Q: What does DFT (r2SCAN) give for rhombohedral Ti5Sn2C3(01-18) surface (space group R-3m)?
A: The E_vac − EF is 3.47 eV.